{"compound": "cubic Na3Sb", "space_group": "Fm-3m", "method": "derived from diffusion Monte Carlo on cohesion (with LDA's fixed nodes, against r²SCAN+rVV10)", "DMC lowering of the cohesive energy [eV per atom]": 0.06}
{"compound": "1T-ZrSe2", "space_group": "P-3m1", "method": "derived from diffusion Monte Carlo on cohesion (with LDA's fixed nodes, against r²SCAN)", "DMC lowering of the cohesive energy [eV per atom]": -0.12}